Simulation summary

1. VNi5 [C2/m]: hybrid DFT (HSE06) unit cell volume 127.9 Å³, number of formula units Z 2, volume per atom 10.66 Å³